Computed values

Hf$_{3}$Pd$_{2}$CuZn$_{3}$ (P$\bar{6}$2m) | r²SCAN | unscreened plasma energy of free electrons: 3.46 eV | least unscreened plasma energy over polarisations: 2.29 eV | lowest plasmon: 14.03 eV | plasmonic quality −ε1/ε2 at 633 nm: 0.03 | sunlight absorbed by an opaque piece: 41 % | daylight through a 10 nm film: 20 %
Ti$_{2}$W$_{2}$C$_{3}$ (C2/m) | r²SCAN | unscreened plasma energy of free electrons: 4.12 eV | least unscreened plasma energy over polarisations: 3.34 eV | sunlight absorbed by an opaque piece: 46 % | daylight through a 10 nm film: 21 % | width of hyperbolic range: 0.00 eV | mean interband ε2 from 800 to 2500 nm: 26